Computed values

When CaMn2C2 in Fddd is calculated with r²SCAN, the interband part of Im ε(ω) at a photon energy of 0.5 eV is 21, the interband part of Im ε(ω) at a photon energy of 0.75 eV is 23, the interband part of Im ε(ω) at a photon energy of 1 eV is 17, the interband part of Im ε(ω) at a photon energy of 1.25 eV is 20, the interband part of Im ε(ω) at a photon energy of 1.5 eV is 18 and the interband part of Im ε(ω) at a photon energy of 2 eV is 14.

We ran r²SCAN on tetragonal Au4Pd2Sr in I4/mmm and found that its interband part of Im ε(ω) at a photon energy of 3 eV is 11 and its interband part of Im ε(ω) at a photon energy of 5 eV is 4.9.

When orthorhombic NiMgTb in Cmcm is calculated with r²SCAN, the interband part of Im ε(ω) at a photon energy of 3 eV is 10 and the interband part of Im ε(ω) at a photon energy of 5 eV is 4.5.

When monoclinic In2Ni4La2Ca in C2/m is calculated with r²SCAN, the interband part of Im ε(ω) at a photon energy of 3 eV is 12 and the interband part of Im ε(ω) at a photon energy of 5 eV is 5.5.

We ran r²SCAN on hexagonal Al12Pd7La2 in P-6 and found that its interband part of Im ε(ω) at a photon energy of 0.5 eV is 71, its interband part of Im ε(ω) at a photon energy of 0.75 eV is 49, its interband part of Im ε(ω) at a photon energy of 1 eV is 40, its interband part of Im ε(ω) at a photon energy of 1.25 eV is 26, its interband part of Im ε(ω) at a photon energy of 1.5 eV is 22 and its interband part of Im ε(ω) at a photon energy of 2 eV is 19.

We ran r²SCAN on orthorhombic AlZn5Hf6 in Immm and found that its interband part of Im ε(ω) at a photon energy of 3 eV is 16 and its interband part of Im ε(ω) at a photon energy of 5 eV is 6.3.

When hexagonal Rh2SrSi in P6_3/mmc is calculated with r²SCAN, the interband part of Im ε(ω) at a photon energy of 3 eV is 8.4 and the interband part of Im ε(ω) at a photon energy of 5 eV is 5.3.

We ran r²SCAN on Y5Pt2Au2 in Cmce and found that its interband part of Im ε(ω) at a photon energy of 0.5 eV is 81, its interband part of Im ε(ω) at a photon energy of 0.75 eV is 56, its interband part of Im ε(ω) at a photon energy of 1 eV is 37, its interband part of Im ε(ω) at a photon energy of 1.25 eV is 30, its interband part of Im ε(ω) at a photon energy of 1.5 eV is 23 and its interband part of Im ε(ω) at a photon energy of 2 eV is 17.

We ran r²SCAN on SrCd2Ga2 in I4/mmm and found that its interband part of Im ε(ω) at a photon energy of 0.5 eV is 22, its interband part of Im ε(ω) at a photon energy of 0.75 eV is 17, its interband part of Im ε(ω) at a photon energy of 1 eV is 12, its interband part of Im ε(ω) at a photon energy of 1.25 eV is 11, its interband part of Im ε(ω) at a photon energy of 1.5 eV is 12 and its interband part of Im ε(ω) at a photon energy of 2 eV is 15.

We ran r²SCAN on GdRh2 in Fd-3m and found that its interband part of Im ε(ω) at a photon energy of 0.5 eV is 76, its interband part of Im ε(ω) at a photon energy of 0.75 eV is 72, its interband part of Im ε(ω) at a photon energy of 1 eV is 59, its interband part of Im ε(ω) at a photon energy of 1.25 eV is 48, its interband part of Im ε(ω) at a photon energy of 1.5 eV is 47 and its interband part of Im ε(ω) at a photon energy of 2 eV is 25.

When tetragonal GaPd4Ca2Ge3 in P-4m2 is calculated with r²SCAN, the interband part of Im ε(ω) at a photon energy of 3 eV is 4.2 and the interband part of Im ε(ω) at a photon energy of 5 eV is 6.4.

When MgPt9In2 in P4/mmm is calculated with r²SCAN, the interband part of Im ε(ω) at a photon energy of 0.5 eV is 50, the interband part of Im ε(ω) at a photon energy of 0.75 eV is 35, the interband part of Im ε(ω) at a photon energy of 1 eV is 34, the interband part of Im ε(ω) at a photon energy of 1.25 eV is 27, the interband part of Im ε(ω) at a photon energy of 1.5 eV is 27 and the interband part of Im ε(ω) at a photon energy of 2 eV is 39.

When tetragonal Cu4La2Ge3As in P4mm is calculated with r²SCAN, the interband part of Im ε(ω) at a photon energy of 0.5 eV is 49, the interband part of Im ε(ω) at a photon energy of 0.75 eV is 49, the interband part of Im ε(ω) at a photon energy of 1 eV is 39, the interband part of Im ε(ω) at a photon energy of 1.25 eV is 27, the interband part of Im ε(ω) at a photon energy of 1.5 eV is 19 and the interband part of Im ε(ω) at a photon energy of 2 eV is 17.

We ran r²SCAN on orthorhombic W3V4Nb in Pmmm and found that its interband part of Im ε(ω) at a photon energy of 0.5 eV is 58, its interband part of Im ε(ω) at a photon energy of 0.75 eV is 25, its interband part of Im ε(ω) at a photon energy of 1 eV is 22, its interband part of Im ε(ω) at a photon energy of 1.25 eV is 22, its interband part of Im ε(ω) at a photon energy of 1.5 eV is 22 and its interband part of Im ε(ω) at a photon energy of 2 eV is 25.

We ran r²SCAN on orthorhombic AlGa2La8 in Immm and found that its interband part of Im ε(ω) at a photon energy of 0.5 eV is 100, its interband part of Im ε(ω) at a photon energy of 0.75 eV is 58, its interband part of Im ε(ω) at a photon energy of 1 eV is 48, its interband part of Im ε(ω) at a photon energy of 1.25 eV is 43, its interband part of Im ε(ω) at a photon energy of 1.5 eV is 38 and its interband part of Im ε(ω) at a photon energy of 2 eV is 24.

We ran r²SCAN on monoclinic Y6GeSe2S3 in C2/m and found that its interband part of Im ε(ω) at a photon energy of 3 eV is 5.5 and its interband part of Im ε(ω) at a photon energy of 5 eV is 4.8.